Simulation summary

C₂₂H₁₈Cl₂N₂Pd (P-1)
functional: HSE06
calculated minimum direct band gap: 3.85 eV
calculated band-gap energy (incl. SOC): 3.79 eV

CaFe2O4-type strontium indium oxide, oxygen interstitial
functional: r²SCAN with HSE06 band edges
remark: further charges may be stable
zero-phonon line for electron capture in charge state +1: 2.56 eV
lattice relaxation energy for electron capture by the +1 charge state: 0.86 eV
average phonon energy ⟨ħω⟩ for electron trapping at a defect of charge +1: 60 meV
lower limit on the Huang–Rhys factor for electron capture by a center of charge +1: 14.4
classical barrier for nonradiative electron capture in the +1 charge state: 0.84 eV
peak photon energy emitted if electron capture by the +1 charge state is radiative: 1.70 eV

V4Mo (R-3m)
functional: r2SCAN
ε_2 at 3 eV excluding the intraband (Drude) term: 23
ε_2 at 5 eV excluding the intraband (Drude) term: 12

21R-carborundum, +2.4% uniaxial strain along [1-100]
functional: PBEsol
strain energy E_s: 8.394 meV atom⁻¹
uniaxial stress (tension positive): 10.79 GPa

PtAgAu₂Sn₆ (P2₁/c)
functional: r2SCAN
product of resistivity and electron mean free path along the least favourable axis: 23.9 ×10⁻¹⁶ Ω m²

Zr₂NiPt (P2₁/m)
functional: r2SCAN
real part ε_1 of the complex permittivity for 633 nm light: 0.42
imaginary part of the dielectric function at 633 nm: 19

C₁₁H₈Cl₂N₂OZn (C2/c), p-type carriers
functional: r²SCAN+SOC
Seebeck coefficient at room temperature and a carrier concentration of 1e+18 cm⁻³: 645 uV/K
Seebeck coefficient at room temperature and a carrier concentration of 1e+19 cm⁻³: 447 uV/K
Seebeck coefficient at room temperature and a carrier concentration of 1e+20 cm⁻³: 251 uV/K
Seebeck coefficient at room temperature and a carrier concentration of 1e+21 cm⁻³: 59 uV/K

Bi₃TaO₇ (P-1), electrons as charge carriers
functional: r²SCAN+SOC
Seebeck coefficient at 600 K and a carrier concentration of 1e+18 cm⁻³: -738 uV/K
Seebeck coefficient at 600 K and a carrier concentration of 1e+19 cm⁻³: -539 uV/K
Seebeck coefficient at 600 K and a carrier concentration of 1e+20 cm⁻³: -340 uV/K
Seebeck coefficient at 600 K and a carrier concentration of 1e+21 cm⁻³: -137 uV/K

YbAuIn (P-62m), dilute limit of Cu doping
functional: r2SCAN
remark: it replaces Au; with a chemical potential of -1.16 eV for the replaced atom
solution energy referenced to the solute's elemental chemical potential: -0.29 eV

Zr5AuSb3 (P63/mcm)
functional: r2SCAN
total magnetic moment per atom: 0.00 μ_B/atom

cubic germanium(II) telluride (Fm-3m)
functional: rev-vdW-DF2
calculated minimum direct band gap: 0.36 eV

SrCa₂SnH₂ (Cmcm)
functional: r2SCAN
E above hull: 18 meV atom⁻¹
cohesive energy of the solid: 3.04 eV/atom
mass density: 3.40 g cm⁻³
formation energy with SOC: -0.724 eV/atom

Al₂Si₂O₇ (P2₁/c)
functional: PBEsol
lowest optical phonon frequency at Γ (imaginary shown as negative): 128.9 cm-1

SrLa2SnO6 (R3), +2% biaxial strain in the (0001) plane, other dimensions held
functional: GW (G0W0 from r²SCAN)
calculated VBM–CBM gap: 5.06 eV

La(SeO3)F (P21/c)
functional: r2SCAN
E above hull: 4 meV atom⁻¹
cohesive energy of the solid: 5.23 eV/atom
mass density: 5.19 g cm⁻³

hexagonal lanthanum sesquioxide (P-3m1), silicon substitutional on lanthanum adjacent to an aluminum substitutional on lanthanum
functional: HSE06
binding energy of the complex ((Al_La-Si_La) (q = +2) from Al_La (q = +1) + Si_La (q = +1), isolated defects minus complex): 0.00 eV
binding energy of the complex ((Al_La-Si_La) (q = +1) from Al_La (q = 0) + Si_La (q = +1), isolated defects minus complex): -0.06 eV
binding energy of the complex ((Al_La-Si_La) (q = -1) from Al_La (q = 0) + Si_La (q = -1), isolated defects minus complex): 0.38 eV

Ba2AgMoO6 (C2/m)
functional: HSE06
calculated minimum direct band gap: 1.34 eV

Li2HfF6 (P-31m), interstitial Hf
functional: r²SCAN with HSE06 band edges
no. of unpaired e⁻ (charge -2): 0.00

Pd₇SnSb₂Te₂ (I4/mmm)
functional: r2SCAN
mean Bader charge on palladium atoms: -0.28 e
mean Bader charge on tin atoms: 0.83 e
mean Bader charge on antimony atoms: 0.51 e
mean Bader charge on tellurium atoms: 0.07 e

TiAg₃Se₄ (P-43m)
functional: MACE-MPA-0 (machine-learned potential)
lowest optical phonon frequency at Γ (imaginary shown as negative): 32.94 cm-1

CaMn₂P₂ (P-3m1)
functional: r²SCAN shifted to the HSE06 gap
n_o(589 nm): 3.99
refractive index along the c axis at 589 nm: 4.34

YGaTeO6 (P-31c)
functional: r2SCAN
frequency of the strongest IR mode: 504 cm-1
IR intensity of the most intense mode: 1728 km/mol
total integrated IR intensity: 6667 km/mol
maximum polar-mode LO frequency ω_LO: 752 cm-1

C₁₀H₈N₄I₄ (P-1)
functional: r²SCAN+rVV10
m_e* at 2° from a: 1.2 m0
effective mass of electrons at an angle of 7° to the crystallographic b axis: 35 m0

ZnBe2S3 (Fdd2), interstitial S
functional: HSE06
(2+/+) thermodynamic transition level above the valence band edge: 0.19 eV
(2+/+) thermodynamic transition level below the conduction band edge: 3.91 eV
(+/0) thermodynamic transition level above the valence band edge: 0.52 eV
(+/0) thermodynamic transition level below the conduction band edge: 3.58 eV
(0/2-) thermodynamic transition level above the valence band edge: 3.44 eV
(0/2-) thermodynamic transition level below the conduction band edge: 0.66 eV